First-principles data

Task: estimate the r2SCAN meta-GGA result for AgInSn (#166).
Answer: cell volume (hexagonal axes) 443.1 Å³ and number of atoms in the cell 18

Q: What does r2SCAN meta-GGA give for Y3Te2 (#62)?
A: The unit-cell volume is 573.8 Å³, the number of formula units Z is 4 and the volume per atom is 28.69 Å³.

Task: estimate the DFT (PBEsol) result for K2TaNbO6 (#6).
Answer: unit cell volume 127.5 Å³ and number of formula units Z 1

Task: estimate the r2SCAN+SOC result for GaAl3N3P (#8).
Answer: cell volume 205.7 Å³ and number of formula units Z 2

Task: estimate the PET-MAD-S 1.6 (machine-learned potential) result for RuAl (ruthenium aluminide) (#198).
Answer: conventional cell volume 110.8 Å³, number of formula units Z 4 and volume per atom 13.85 Å³

Task: estimate the DFT (PBEsol) result for SC16 GaAs (Pa-3).
Answer: cell volume V 332.8 Å³ and number of formula units Z 8

Q: What does WC give for La3TiSc2O9 (#65)?
A: The cell volume V is 384.9 Å³ and the number of atoms in the cell is 30.

Q: What does DFT (PBEsol) give for ThOs2Al (#166)?
A: The unit cell volume (hexagonal axes) is 644.4 Å³ and the number of atoms in the cell is 36.

Q: What does r2SCAN meta-GGA give for Y3Ag4Zn2 (#38)?
A: The conventional cell volume (18 atoms) is 381.2 Å³.

Task: estimate the r2SCAN+rVV10 result for DyBiSe3 (Pnma).
Answer: unit cell volume 521.8 Å³ and number of atoms in the cell 20

Q: What does r2SCAN meta-GGA give for Ta2V3Re (#166)?
A: The unit-cell volume (hexagonal axes, 18 atoms) is 274.4 Å³.

Q: What does DFT (PBEsol) give for MgV2O6 (magnesium metavanadate) (#12)?
A: The cell volume V (18 atoms) is 236.7 Å³ and the volume per atom is 13.15 Å³.

Q: What does PET-OMAD-S (machine-learned potential) give for ScGeSi (#22)?
A: The volume of the conventional unit cell is 431.6 Å³ and the number of atoms in the cell is 24.

Q: What does r2SCAN meta-GGA give for PdCd (#123)?
A: The unit cell volume (Z = 1) is 33.80 Å³.

Task: estimate the DFT (PBE) result for Al3InN4 (#65).
Answer: unit cell volume 154.6 Å³ and number of formula units Z 2

Task: estimate the DFT (PBEsol) result for MgWN2 (P63mc).
Answer: unit cell volume (8 atoms) 86.12 Å³

Task: estimate the r2SCAN meta-GGA result for TiTa2Be2 (#127).
Answer: unit cell volume (Z = 2) 139.5 Å³

Q: What does optB88-vdW give for TiPd2Cu (#139)?
A: The unit cell volume is 115.1 Å³ and the number of formula units Z is 2.

Q: What does r2SCAN meta-GGA give for PbY5Te4 (#87)?
A: The volume of the unit cell is 595.6 Å³ and the number of formula units Z is 2.

Q: What does MACE-MPA-0 (machine-learned potential) give for Sr2SnTiO6 (#25)?
A: The cell volume is 131.3 Å³ and the number of formula units Z is 1.

Task: estimate the r2SCAN meta-GGA result for TiNiC2 (#129).
Answer: cell volume V 74.47 Å³, number of atoms in the cell 8 and volume per atom 9.308 Å³

Q: What does DFT (PBEsol) give for cubic lutetium dihydride?
A: The cell volume V is 121.9 Å³, the number of formula units Z is 4 and the volume per atom is 10.16 Å³.

Task: estimate the r2SCAN meta-GGA result for KBi2CuS4 (#36).
Answer: volume of the unit cell 796.8 Å³, number of atoms in the cell 32 and volume per atom 24.90 Å³

Task: estimate the SevenNet-l3i5 (machine-learned potential) result for Pt2Pd2GeSn (#47).
Answer: volume of the unit cell 110.5 Å³, number of formula units Z 1 and volume per atom 18.42 Å³

Task: estimate the r2SCAN meta-GGA result for MgTa3Fe8 (P3m1).
Answer: unit cell volume (Z = 1) 161.2 Å³

Q: What does r2SCAN+SOC give for Nb2W3C2N3 (#156)?
A: The conventional cell volume (Z = 1) is 105.8 Å³.

Q: What does r2SCAN-L give for CaCdZn2Te4 (#160)?
A: The conventional cell volume (hexagonal axes, 24 atoms) is 807.1 Å³.

Task: estimate the r2SCAN meta-GGA result for TaFeAuAl (#216) (remark: not the ground state).
Answer: unit cell volume (Z = 4) 247.6 Å³

Task: estimate the DFT-LDA result for rhombohedral cesium germanium iodide (remark: doubtful).
Answer: unit-cell volume (hexagonal axes, Z = 3) 569.5 Å³ and volume per atom 37.97 Å³

Q: What does PBEsol, at 300 K with vibrations, on the crystal relaxed again in that give for K2Ca(CO3)2 (#166)?
A: The unit cell volume (hexagonal axes, Z = 3) is 462.0 Å³.

Q: What does PET-OMAD-S (machine-learned potential) give for Mg3Hg2O5 (#71)?
A: The unit cell volume is 229.9 Å³ and the number of formula units Z is 2.

Q: What does rVV10 give for VZr2Se3S3 (P1)?
A: The cell volume V is 206.3 Å³ and the number of formula units Z is 1.